First-principles data

We ran r²SCAN+rVV10 on monoclinic C<sub>12</sub>H<sub>8</sub>Br<sub>2</sub>O<sub>4</sub>S<sub>2</sub> (C2/c, No. 15) and found that its ⟨V<sub>Bader</sub>⟩(C) is 8.5 Å3, its ⟨V<sub>Bader</sub>⟩(H) is 6.6 Å3, its ⟨V<sub>Bader</sub>⟩(O) is 14.3 Å3, its ⟨V<sub>Bader</sub>⟩(S) is 24.0 Å3 and its ⟨V<sub>Bader</sub>⟩(Br) is 32.9 Å3.
We ran r²SCAN with HSE06 band edges on the V<sub>N</sub> defect in trigonal Hf<sub>2</sub>N<sub>2</sub>S (P-3m1, No. 164) (remark: further charges may be stable) and found that its zero-phonon line energy E<sub>ZPL</sub> for capture of an electron by the defect with charge +2 is 1.20 eV, its Franck–Condon relaxation energy on electron trapping by the +2 charge state is 0.52 eV, its avg. phonon energy (e⁻ capture at q = +2) is 37 meV, its Huang–Rhys factor (lower bound) for electron capture in the +2 charge state is 14.1, its classical energy barrier to non-radiative electron capture by the defect in charge state +2 is 0.23 eV and its emission peak energy for radiative electron capture in charge state +2 is 0.68 eV.
When Ba2SbBr (R-3m) is calculated with DFT (r2SCAN) (remark: doubtful), the hole conductivity effective mass (directional harmonic mean) is 0.718 m_e.
When LiYbF4 (I41/a) is calculated with DFT (r2SCAN), the rate of change of the band gap with pressure is 1.8 meV/GPa, the calculated hydrostatic deformation potential of the gap (dE_g/dlnV) is -0.16 eV, the calculated logarithmic volume derivative of the minimum direct bandgap is -0.16 eV, the logarithmic volume derivative of the magnetic moment is 0.00 and the modulus of hydrostatic compression is 90.7 GPa.
When Mg2Ag3In (C2/c) is calculated with DFT (r2SCAN), the reflectance at a wavelength of 450 nm is 75 %, the reflectance at a wavelength of 550 nm is 78 %, the reflectance at a wavelength of 633 nm is 77 % and the reflectance at a wavelength of 650 nm is 77 %.
We ran DFT (r2SCAN) on monoclinic intermetallic Nb<sub>6</sub>Mo<sub>3</sub>Fe (P2<sub>1</sub>/m, No. 11) and found that its DOS(E<sub>F</sub>) is 0.70 per eV per atom.
When tetragonal scandium sulfide Sc<sub>2</sub>S (P4/nmm, No. 129) is calculated with DFT-PBEsol (remark: without LO-TO splitting), the highest-frequency Γ mode without LO–TO splitting is 370 cm⁻¹.
When orthorhombic intermetallic Mg<sub>5</sub>NbRh<sub>6</sub> (Cmmm, No. 65) is calculated with DFT (r2SCAN) (remark: metallic, and in good metals electrons carry most of the heat), the B/G is 1.97, the longitudinal sound velocity is 5.55 km/s, the v<sub>t</sub> is 3.05 km/s, the average acoustic velocity is 3.40 km/s, the Debye temperature (Θ<sub>D</sub>) is 412 K and the glass limit of κ<sub>lat</sub> is 1.1 W/m-K.